1. intermetallic Ca3Ag2Au (Cmmm, orthorhombic): r2SCAN mean atoms-in-molecules (AIM) basin volume for Ca 14.7 Å^3, mean atoms-in-molecules (AIM) basin volume for Ag 33.4 Å^3, mean atoms-in-molecules (AIM) basin volume for Au 36.2 Å^3
2. intermetallic TiMoAl6 (P4/mmm, tetragonal): r2SCAN crystallographic density Dx 4.19 g/cm³, energy relative to competing phases -1 meV per atom, E_coh per atom 4.38 eV/atom, electronic density of states at the Fermi level N(EF) 0.22 per eV per atom
3. In3Pd3Pt3Sc2Zr (Imm2, orthorhombic): r2SCAN crystallographic density Dx 11.23 g/cm³, mean NN distance 2.823 Å, cell parameter a 4.638 Å, unit cell dimension b 13.92 Å, lattice constant c 6.552 Å, mean bond length at the Sc site for 8-fold coordination 2.846 Å
4. CCl2F2 (Fdd2, orthorhombic): the RPA on formation and cohesion (on r2SCAN's orbitals) cohesive energy E_coh from ACFDT-RPA 3.21 eV/atom, formation energy from exact exchange plus RPA correlation (EXX+RPA) -1.04 eV/atom
5. PaSbSe4 (C2/m): r2SCAN+rVV10 electron effective mass 3.50 m_0
6. intermetallic NiCu4Ag4 (I4/mmm, tetragonal): HISS density of states N(E) averaged over approximately EF ± 0.2 eV 0.216 states/eV per atom
7. amorphous SiO2/predominantly crystalline HfO2 with an oxide layer of 75% calcium and 25% titanium: r2SCAN (remark: a learned potential made the glass) threshold voltage shift -0.563 V, thickness increase 2.124 Å, (E − E_crystalline oxide) per cation -0.543 eV
8. GeSiSe4 (I-4): HSE06 computed minimum direct band gap 2.87 eV, computed band-gap energy (incl. SOC) 2.42 eV
9. FeSn3P6O24 (R3, rhombohedral): r2SCAN+U shifted to the HSE06 gap ordinary refractive index at 589 nm 1.25, n (E ∥ c, λ = 589 nm) 0.36
10. intermetallic Ba4ZnIn (P4/mmm, tetragonal): r2SCAN+rVV10 Zn local moment -0.07 μB, In local moment 0.10 μB
11. Zr4AuGaN2 (zirconium gold gallium nitride) (P-6m2, hexagonal): r2SCAN plasma frequency ωp 3.52 eV, Fermi velocity vF (rms) 4.48 ×10⁵ m/s, ρλ 18.9 ×10⁻¹⁶ Ω m², ħω_p,min 2.14 eV, maximum plasma frequency 4.03 eV, product of bulk resistivity and mean free path (ρ0λ) along the optimal axis 14.9 ×10⁻¹⁶ Ω m²
12. Mg2Zn2As3 (magnesium zinc arsenide) (C2/m, monoclinic): r2SCAN + SOC r²SCAN energy gap with spin-orbit interaction 0.28 eV